MnAg2F4 (Fmmm, No. 69)
functional: PET-OMat-S (machine-learned potential)
unit cell volume: 436.3 Å³
number of formula units Z: 4

InBa2AsO6 (Fm-3m, No. 225)
functional: HISS+SOC
unit-cell volume: 512.7 Å³
number of formula units Z: 4

PbNbSr2O6 (P4/mmm, No. 123)
functional: MACE-MPA-0 (machine-learned potential)
volume of the conventional unit cell: 153.9 Å³
number of formula units Z: 1

In2Al5As4P3 (R3m)
functional: PBEsol
unit-cell volume (hexagonal axes): 973.2 Å³
number of atoms in the cell: 42

ScSiBi4 (P-1, No. 2)
functional: r²SCAN+rVV10
unit cell volume (Z = 12): 2061 Å³

SnPb4Se2Te3 (R3m)
functional: PET-OMAD-S (machine-learned potential)
unit cell volume (hexagonal axes): 927.1 Å³
number of formula units Z: 3
volume per atom: 30.90 Å³

GaPd2Y (Pnma, No. 62)
functional: PBEsol
cell volume: 284.0 Å³
number of atoms in the cell: 16
volume per atom: 17.75 Å³

PbCdS2 (P4/mmm, No. 123)
functional: r²SCAN+rVV10
cell volume (4 atoms): 92.91 Å³

rock salt NaCl
functional: r²SCAN
unit-cell volume (8 atoms): 176.0 Å³

Y2Ba3O5Se (P4/mmm, No. 123)
functional: r²SCAN
conventional cell volume: 223.5 Å³
number of formula units Z: 1

SnCsPBr6 (P312, No. 149)
functional: r²SCAN
unit cell volume (9 atoms): 366.7 Å³
volume per atom: 40.74 Å³

Zr2Hf2MgN5 (Cm, No. 8)
functional: MACE-MPA-0 (machine-learned potential)
unit cell volume: 232.6 Å³
number of formula units Z: 2